MgCu2-type BaPd₂, p-type carriers by r2SCAN+SOC (remark: The undoped crystal's own electrons and holes change the coefficient by 10 μV/K or more up to 10²⁰ per cm³ at 300 K, up to 10²⁰ at 600 K and up to 10²¹ at 900 K, and the second set's often at heavier doping and lower temperature too. Those values, of which some even have their sign reversed, hang on the overlap, and on giving electrons and holes the same relaxation time. HSE06 gives these bands no gap) → thermoelectric power at 600 K and a carrier density of 1e+18 cm⁻³ -43 μV/K, thermoelectric power at 600 K and a carrier density of 1e+19 cm⁻³ -42 μV/K, thermoelectric power at 600 K and a carrier density of 1e+20 cm⁻³ -39 μV/K, thermoelectric power at 600 K and a carrier density of 1e+21 cm⁻³ 13 μV/K
ThB₄ (space group P4/mbm, #127) by r²SCAN → maximum ρλ over the transport axes 19.9 ×10⁻¹⁶ Ω m²
Ni₃Pd₅Te (space group Amm2, #38) by r²SCAN → formation energy per atom -0.06 eV per atom
ordered In₀.₅Al₀.₅N (space group Pmc2₁, #26), p-type carriers by HSE06+SOC → thermoelectric power at 900 K and a carrier density of 1e+18 cm⁻³ 732 μV/K, thermoelectric power at 900 K and a carrier density of 1e+19 cm⁻³ 534 μV/K, thermoelectric power at 900 K and a carrier density of 1e+20 cm⁻³ 340 μV/K, thermoelectric power at 900 K and a carrier density of 1e+21 cm⁻³ 174 μV/K
Mn₂CoIr (space group I4̄m2, #119) by r2SCAN+SOC → magnetic anisotropy energy density 4.80 MJ/m³, magnetic anisotropy ΔE 0.52 meV per magnetic atom, magnetocrystalline anisotropy field μ₀H_A 26 T, magnetic hardness parameter κ 5.35, BH_max limit 42 kJ/m³, spin-only saturation magnetization μ₀M_s 0.46 T
BaCoO2 (space group P4/nmm) by PET-OMat-S (machine-learned potential) (remark: not the ground state; without LO-TO splitting) → maximum zone-center phonon frequency (no LO-TO splitting) 436 cm⁻¹
KNaTiF₆ (space group P312, #149), +3% biaxial strain parallel to (101̄0) by DD-RSH-CAM → calculated energy band gap 12.65 eV
BaCu₂SnSeS₃ (space group P1, #1) by r2SCAN+rVV10 → electron effective mass along a direction 2° from [001] 0.22 m₀, effective mass of electrons at an angle of 21° to [111̄] 0.29 m₀, effective mass of electrons at an angle of 19° to [11̄0] 0.53 m₀
AgGaSiO₄ (space group I4̄, #82) by r²SCAN → bulk modulus 87 GPa
Ga3P2As (space group I-4m2), -3% biaxial strain in the (001) plane, other dimensions held by r²SCAN → lowest ω_opt(Γ) (< 0 if imaginary) 77.66 cm⁻¹
Bi7ZrGe8Te20 (space group P3m1) by r2SCAN+D4 → net spin moment 0.00 Bohr magnetons per atom
Sn3Cl8 (space group P21/c) by HSE (remark: doubtful: it includes the strain energy of another functional's geometry) → formation energy per atom -0.98 eV per atom